First-principles data

rhombohedral Ti3Te2S4 (R-3m, #166) by r2SCAN+rVV10 => magnetic moment 0.00 μB/formula unit
Y3InO6 (R-3) by PBE0 => magnetic moment 0.00 μB/formula unit
monoclinic Ac2GaAlO6 (P21/m, #11) by r2SCAN meta-GGA => magnetic moment 0.00 μB/formula unit
orthorhombic Hf2Rh5Ga (Pbam, #55) by r2SCAN meta-GGA => magnetic moment 0.00 μB/formula unit
tetragonal MnRu3Al2 (P4/mmm, #123) by r2SCAN meta-GGA (remark: not the ground state) => magnetic moment 2.31 μB/formula unit
orthorhombic Cs7Mn2F11 (Cmmm, #65) by r2SCAN+U => magnetic moment 0.00 μB/formula unit
tetragonal Fe5AsN4 (I-4, #82) by r2SCAN+rVV10 => magnetic moment 0.00 μB/formula unit
tetragonal Cs2Np2O7 (I4/mmm, #139) by r2SCAN meta-GGA => magnetic moment 0.00 μB/formula unit
monoclinic Bi24CuSb7Te48 (Cm, #8) by r2SCAN+rVV10 => magnetic moment 0.00 μB/formula unit
tetragonal CoAg2Cu (P4/mmm, #123) by rSCAN (remark: another spin order may be lower) => magnetic moment 1.95 μB/formula unit
CsRbGd2O4 (P-6m2) by r2SCAN meta-GGA => magnetic moment 0.00 μB/formula unit
RhCo4 (R-3m) by SCAN (remark: another spin order may be lower) => magnetic moment 8.06 μB/formula unit